{"formula": "Mn3ZnF8", "sg": "C222, #21", "case": "V_{F}^× center (site 1 of 3), 36-atom cell", "xc": "DFT (PBEsol)", "remark": "not the ground state", "total magnetic moment per cell [μ_B]": 44, "maximum spin magnetic moment on a single atom [μ_B]": 4.372}
{"formula": "MgCd6SeTe6", "sg": "R3m, #160", "case": "Sb_{Se} center, 1 in 4", "xc": "HLE16", "total magnetic moment per cell [μ_B]": 1, "maximum spin magnetic moment on a single atom [μ_B]": 0.319}
{"formula": "K2NiBr5", "sg": "I4mm, #107", "case": "Se_{Br} center (5-fold site), 1 in 20", "xc": "DFT (PBEsol)", "total magnetic moment per cell [μ_B]": 3, "maximum spin magnetic moment on a single atom [μ_B]": 0.649}
{"formula": "Cu2MoTe4", "sg": "I-4", "case": "neutral Mo-on-Cu antisite, 35-atom cell", "xc": "rVV10", "total magnetic moment per cell [μ_B]": 1, "maximum spin magnetic moment on a single atom [μ_B]": 0.519}
{"formula": "Cs3Bi2Br9 perovskite", "case": "Te_{Br} center (next to 2 Bi), 1 in 18", "xc": "WC", "total magnetic moment per cell [μ_B]": 1, "maximum spin magnetic moment on a single atom [μ_B]": 0.762}
{"formula": "KAlS2", "sg": "C2", "case": "Sn substituting for Al (site 2 of 2), 1 in 8", "xc": "mBJ", "total magnetic moment per cell [μ_B]": 1, "maximum spin magnetic moment on a single atom [μ_B]": 0.260}
{"formula": "ordered In0.625Ga0.375Te0.5Se0.5", "sg": "P3m1, #156", "case": "As_{Se} center (site 2 of 4), 1 in 12", "xc": "r2SCAN+D3(BJ)", "remark": "doubtful: the moment doesn't fit the electron count, so bands are partly filled on this k-mesh", "total magnetic moment per cell [μ_B]": 0.556, "maximum spin magnetic moment on a single atom [μ_B]": 0.125}
{"formula": "Sr2SnO4", "sg": "P42/ncm", "case": "Gd substituting for Sr, 1 in 8", "xc": "DFT (PBEsol)", "remark": "doubtful", "total magnetic moment per cell [μ_B]": 6.785, "maximum spin magnetic moment on a single atom [μ_B]": 6.787}
{"formula": "La2Zr2O7 pyrochlore", "case": "C_{O} center (next to 4 La), 1 in 28", "xc": "DFT (r2SCAN)", "total magnetic moment per cell [μ_B]": 2, "maximum spin magnetic moment on a single atom [μ_B]": 1.273}
{"formula": "MgCd2SSe2", "sg": "Imm2, #44", "case": "As_{Se} center, 1 in 10", "xc": "DFT (LDA)", "remark": "doubtful: the moment doesn't fit the electron count, so bands are partly filled on this k-mesh", "total magnetic moment per cell [μ_B]": 0.840, "maximum spin magnetic moment on a single atom [μ_B]": 0.456}
{"formula": "Rb2InBiBr6", "sg": "R3", "case": "Sr substituting for Rb (site 1 of 2), 1 in 6", "xc": "DFT (PBEsol)", "remark": "doubtful: the moment doesn't fit the electron count, so bands are partly filled on this k-mesh", "total magnetic moment per cell [μ_B]": 0.556, "maximum spin magnetic moment on a single atom [μ_B]": 0.170}
{"formula": "Fe2ZnAl", "sg": "P4/mmm, #123", "case": "V_{Zn}^× center, 32-atom cell", "xc": "r2SCAN+rVV10", "remark": "doubtful", "total magnetic moment per cell [μ_B]": 38.42}
{"formula": "rhombohedral UCaO4", "case": "V_{U}^× center, 24-atom cell", "xc": "DFT (PBEsol)", "total magnetic moment per cell [μ_B]": 6, "maximum spin magnetic moment on a single atom [μ_B]": 1.029}
{"formula": "Li2CoSnS4", "sg": "Pc", "case": "Fe substituting for Co, 1 in 4", "xc": "vdW-DF2", "total magnetic moment per cell [μ_B]": 13, "maximum spin magnetic moment on a single atom [μ_B]": 3.273}
{"formula": "rutile TiO2", "case": "Br_{O} center, 12.5% Br", "xc": "TASK", "total magnetic moment per cell [μ_B]": 1, "maximum spin magnetic moment on a single atom [μ_B]": 0.477}
{"formula": "Cs3RbBr4", "sg": "Cmmm", "case": "Te substituting for Br (next to 5 Cs and 1 Rb), 1 in 16", "xc": "DFT (PBEsol)", "total magnetic moment per cell [μ_B]": 1}
{"formula": "Ga7P2As3Sb2", "sg": "P1, #1", "case": "V_{As}^× center (site 3 of 3), 28-atom cell", "xc": "DFT (r2SCAN)", "remark": "doubtful", "total magnetic moment per cell [μ_B]": 0.333, "maximum spin magnetic moment on a single atom [μ_B]": 0.085}
{"formula": "Ba3NiO4", "sg": "R-3c, #167", "case": "Cd_{Ni} center, 1 in 4", "xc": "DFT (r2SCAN)", "total magnetic moment per cell [μ_B]": 6, "maximum spin magnetic moment on a single atom [μ_B]": 1.405}
{"formula": "ordered Mg0.25Zn0.75S", "sg": "P3m1, #156", "case": "P_{S} center (site 7 of 8), 1 in 24", "xc": "DFT (r2SCAN)", "total magnetic moment per cell [μ_B]": 1, "maximum spin magnetic moment on a single atom [μ_B]": 0.462}
{"formula": "Cr9Li2Si16", "sg": "P1, #1", "case": "far pair", "xc": "DFT (LDA)", "remark": "doubtful: the moment doesn't fit the electron count, so bands are partly filled on this k-mesh", "total magnetic moment per cell [μ_B]": 1.898, "maximum spin magnetic moment on a single atom [μ_B]": 0.262}
{"formula": "ordered Ga0.6Al0.4P0.2As0.8", "sg": "P1, #1", "case": "Al_{As}^× center (site 4 of 4), 30-atom cell", "xc": "DFT (PBEsol)", "remark": "doubtful", "total magnetic moment per cell [μ_B]": 0.121, "maximum spin magnetic moment on a single atom [μ_B]": 0.016}
{"formula": "monazite-type BiPO4", "sg": "P21/c", "case": "Si substituting for P, 1 in 4", "xc": "PBEsol+U", "remark": "doubtful: the moment doesn't fit the electron count, so bands are partly filled on this k-mesh", "total magnetic moment per cell [μ_B]": 0.853, "maximum spin magnetic moment on a single atom [μ_B]": 0.160}
{"formula": "InAl2BP4", "sg": "Pm, #6", "case": "Sn_{P} center (site 4 of 4), 1 in 16", "xc": "DFT (PBEsol)", "remark": "doubtful", "total magnetic moment per cell [μ_B]": 0.399, "maximum spin magnetic moment on a single atom [μ_B]": 0.054}
{"formula": "alpha-V2O5", "sg": "Pmmn", "case": "Te substituting for V, 1 in 8", "xc": "DFT (PBEsol)", "remark": "doubtful", "total magnetic moment per cell [μ_B]": 0.498, "maximum spin magnetic moment on a single atom [μ_B]": 0.085}
{"formula": "ordered MoS0.5Se1.5", "sg": "Pmm2, #25", "case": "V_{Mo}^× center (site 4 of 4), 48-atom cell", "xc": "DFT (LDA)", "total magnetic moment per cell [μ_B]": 0.010, "maximum spin magnetic moment on a single atom [μ_B]": 0.001}
{"formula": "SrAgBiSe3", "sg": "P21/m, #11", "case": "Hf_{Bi} center, 1 in 4", "xc": "DFT (PBEsol)", "remark": "doubtful", "total magnetic moment per cell [μ_B]": 0.180, "maximum spin magnetic moment on a single atom [μ_B]": 0.069}
{"formula": "Ba2F2BrI", "sg": "P4mm, #99", "case": "V_{Br}^× center, 24-atom cell", "xc": "MS1", "total magnetic moment per cell [μ_B]": 0.999, "maximum spin magnetic moment on a single atom [μ_B]": 0.016}
{"formula": "ZrSiO4", "sg": "I41/amd, #141", "case": "Sb_{Zr} center, 1 in 8", "xc": "DFT (PBEsol)", "total magnetic moment per cell [μ_B]": 1, "maximum spin magnetic moment on a single atom [μ_B]": 0.248}
{"formula": "Sn3GeSi2", "sg": "I-4m2, #119", "case": "V_{Sn}^× center (next to 4 Si), 30-atom cell", "xc": "DFT (PBEsol)", "remark": "doubtful", "total magnetic moment per cell [μ_B]": 0.227, "maximum spin magnetic moment on a single atom [μ_B]": 0.049}
{"formula": "pyrite-type SiN2", "case": "Co_{Si} center, 1 in 16", "xc": "DFT (LDA)", "total magnetic moment per cell [μ_B]": 1, "maximum spin magnetic moment on a single atom [μ_B]": 0.636}
{"formula": "CdAlSbSe", "sg": "R3m, #160", "case": "Sn_{Sb} center, 1 in 16", "xc": "GAM", "remark": "doubtful", "total magnetic moment per cell [μ_B]": 0.494, "maximum spin magnetic moment on a single atom [μ_B]": 0.062}
{"formula": "LiCoC4O4", "sg": "P-43m, #215", "case": "B_{C} center, 12.5% B", "xc": "TASK", "total magnetic moment per cell [μ_B]": 1.002, "maximum spin magnetic moment on a single atom [μ_B]": 0.634}